Calculated properties

Sc3Co4Ga2 [C2/m] was studied in r2SCAN, where its field gradient Vzz (Ga) equals 10.6 ×10²¹ V/m², its field gradient's asymmetry (Ga) equals 0.24, its quadrupole coupling size (Ga) equals 44.0 MHz and its highest NQR line (Ga) equals 22.2 MHz.

Within r2SCAN+rVV10 with HSE06 band edges, Al (110) (Fm-3m)/BaCu2Se2 (100) (Pnma), fit 2 (remark: this method failed a lab check: a barrier's change between two metals on one substrate) is found to have an electron barrier of 0.734 eV and a hole barrier of 0.955 eV.

Within r2SCAN+U, B2 O4 V1 [C2/c, no. 15] is found to have a field gradient Vzz (V) of -0.89 ×10²¹ V/m², a field gradient's asymmetry (V) of 0.75, a quadrupole coupling size (V) of 1.12 MHz, a highest NQR line (V) of 0.225 MHz, a field gradient Vzz (B) of -0.61 ×10²¹ V/m² and a field gradient's asymmetry (B) of 0.70.

Cl1 I1 Mo1 O2 [Cc, no. 9] was studied in r2SCAN+rVV10, where its nearest neighbours (Mo–O) equals 1.70 Å, its nearest neighbours (Mo–Cl) equals 2.33 Å and its nearest neighbours (Mo–I) equals 2.70 Å.

Within r2SCAN+U, Cd1 Cr2 O8 Y1 [I-4m2, no. 119] is found to have an electrons per atom (filled shells, Y 4d) of 1.1, a band centre from the Fermi level (filled shells, Y 4d) of -4.91 eV, an electrons per atom (filled shells, Cd 4d) of 9.9, a band centre from the Fermi level (filled shells, Cd 4d) of -8.16 eV, an electrons per atom (filled shells, Cr 3d) of 3.9 and a band centre from the Fermi level (filled shells, Cr 3d) of -5.63 eV.

Bi1 C2 O6 Sr1 [C2/c, no. 15] was studied in r2SCAN, where its colour CIELAB (L*) equals 67, its colour CIELAB (a*) equals -11, its colour CIELAB (b*) equals 37 and its colour CIELAB (C*) equals 39.

Within r2SCAN+rVV10, P63/mmc Re(0001) on Pnma YScO3(110) (remark: this method failed a lab check: work of separation) is found to have a work of separation of 1.56 J/m².

Hg2 U1 [P6/mmm, no. 191] was studied in r2SCAN, where its permittivity at 633 nm (ε1) equals -4.3 and its permittivity at 633 nm (ε2) equals 28.

Al2 Ba1 Zn1(11-20) [R-3m, no. 166] (8.6 Å thick) was studied in r2SCAN+D3(BJ)-ATM, where its density of states within about 0.2 eV of the Fermi level equals 0.570 states/eV per atom.

Ga1 La2 O7 Sb1 [Imma, no. 74] was studied in r2SCAN, where its highest polar longitudinal frequency equals 687 cm-1.

LiB4 [Immm] was studied in r2SCAN, for the best-conducting or the mean polarisation (remark: above a zero of ε1 at 5.60 eV that is too damped to count), where its energy of the lowest plasmon for the best-conducting or the mean polarisation equals 21.71 eV.

Within r2SCAN, Sc2Mg2Tc [I4/mmm] is found to have an electrons per atom (filled shells, Sc 3d) of 1.9, a band centre from the Fermi level (filled shells, Sc 3d) of -1.33 eV, an electrons per atom (filled shells, Tc 4d) of 6.5 and a band centre from the Fermi level (filled shells, Tc 4d) of -1.38 eV.

Within r2SCAN+U, rhodochrosite (manganese(II) carbonate) is found to have a field gradient Vzz (Mn) of -1.33 ×10²¹ V/m², a field gradient's asymmetry (Mn) of 0.00, a quadrupole coupling size (Mn) of 10.6 MHz, a highest NQR line (Mn) of 3.18 MHz, a field gradient Vzz (C) of 2.90 ×10²¹ V/m² and a field gradient's asymmetry (C) of 0.00.

Nb1 P1 Ti1 [Pnma, no. 62] was studied in r2SCAN, where its reflectance (450 nm) equals 52 %, its reflectance (550 nm) equals 54 %, its reflectance (633 nm) equals 55 % and its reflectance (650 nm) equals 56 %.

Within r2SCAN, Co3 P1 Ta2 [P63/mmc, no. 194] is found to have a mean Bader basin volume (Ta) of 13.2 Å³, a mean Bader basin volume (Co) of 11.1 Å³ and a mean Bader basin volume (P) of 13.6 Å³.

Within r2SCAN, Ga1 Na3 S3 [P21/c, no. 14] is found to have an energy above hull of 0.0 meV/atom, a cohesive energy of 3.36 eV/atom and a density of 2.49 g/cm³.

Within r2SCAN, Au1 I4 O12 Rb1 [C2, no. 5] (T/K = 300) is found to have a lattice thermal conductivity (a) of 1.1 W/(m K), a lattice thermal conductivity (b) of 0.56 W/(m K) and a lattice thermal conductivity (c) of 1.1 W/(m K).

Within r2SCAN, the (110) surface of Ta2Ru3 [I4/mmm] (8.9 Å film) is found to have a surface energy of 2.55 J/m².

F on the S site in ordered GeSe0.25S0.75 [P-1, no. 2] (2i site at (0.3, 0.81, 0.85), under the growth conditions most favorable for the defect) was studied in r2SCAN+rVV10 with HSE06 band edges, where its formation energy with Fermi level in mid gap equals 1.31 eV.

PbSb2O6-type calcium metaantimonate [P-31m, no. 162] (temperature: 300) was studied in HSE06, where its lattice thermal conductivity along c at 300 K by the Boltzmann equation in HSE06 equals 5.53 W/(m K).

Within r2SCAN, Gd3 La13 O24 [C2, no. 5] is found to have an other spins edge below the valence band top of 0.02 eV and an other spins edge above the conduction band bottom of 0.02 eV.

Within r2SCAN, Bi2 Mg6 Pd1 [P-62m, no. 189] is found to have a colour CIELAB (L*) of 81, a colour CIELAB (a*) of -2, a colour CIELAB (b*) of 1 and a colour CIELAB (C*) of 2.

Cu4ZnGe [Cmcm] was studied in r2SCAN, where its mean Bader charge (Cu) equals -0.05 e, its mean Bader charge (Zn) equals 0.26 e and its mean Bader charge (Ge) equals -0.05 e.

Within the Bethe-Salpeter equation for an X-ray absorption spectrum (on r2SCAN's bands), Cd1 H2 I1 N1 [Pnma, no. 62] is found to have a cross-section at the first peak of the N K edge by the Bethe-Salpeter equation of 2.74 Mb.